At the PBEsol with the coupling to phonons level, LaRhBi (F-43m) shows a Sommerfeld coefficient of 50.37 mJ/(mol K²). At the PBEsol with the coupling to phonons level, SrAsH (Cmcm) shows a Sommerfeld coefficient of 3.30 mJ/(mol K²). According to PBEsol with the coupling to phonons, Pd6PbSe2 (I4mm) has a Sommerfeld coefficient of 9.40 mJ/(mol K²). According to PBEsol with the coupling to phonons, Na2CuAu3 (R-3m) has a Sommerfeld coefficient of 4.26 mJ/(mol K²).